| Formula | Symmetry | Functional | Remark | Result |
|---|---|---|---|---|
| NiPd₃Cu₄ | Im3̄m | r2SCAN meta-GGA | - | cell volume V (Z = 2) 204.8 Å³ |
| Ca5Ag2Sb | I4/mcm | r2SCAN meta-GGA | - | cell volume V 952.0 Å³; number of atoms in the cell 32 |
| CuSbAs₂ | I4̄2d | HSE06+D3 | - | cell volume V (Z = 4) 369.8 Å³ |
| CaCdF₄ | P4/mmm | DFT (PBEsol) | - | cell volume V (Z = 1) 79.34 Å³ |
| Te₂S₅ | C2 | r2SCAN+rVV10 | - | cell volume V 3470 Å³; number of atoms in the cell 126 |
| NbIr₂ | I4/mmm | r2SCAN+SOC | - | cell volume V (Z = 2) 94.65 Å³; volume per atom 15.77 Å³ |
| A-type La₂O₃ | - | PET-OMAD-S (machine-learned potential) | doubtful: it relaxed to a cell whose proportions differ from the given one's by over 8% | cell volume V (Z = 1) 79.19 Å³ |
| SrCu₂As₂ | P3̄m1 | CHGNet 0.3.0 (machine-learned potential) | - | cell volume V (Z = 1) 105.4 Å³ |
| TaNb2C3 | P-62c | DFT (PBEsol) | - | cell volume V 142.9 Å³; number of formula units Z 2; volume per atom 11.91 Å³ |
| WTeCl₄ | P1̄ | rVV10 | - | cell volume V 330.5 Å³; number of atoms in the cell 12 |
| GeS₄ | I4₁/amd | r2SCAN+rVV10 | - | cell volume V (20 atoms) 533.2 Å³ |
| Sr2PtAu3 | R-3m | HSE06 hybrid DFT | - | cell volume V (hexagonal axes, 18 atoms) 400.3 Å³ |